First-principles data

crystal; symmetry; functional; result
O5 Re1 Sc2; P4/n; MACE-MPA-0 (machine-learned potential); "volume of the conventional unit cell 368.5 Å³; number of atoms in the cell 32; volume per atom 11.52 Å³"
CuAgSb; P4/nmm; hybrid DFT (HSE06); "cell volume 112.5 Å³; number of atoms in the cell 6"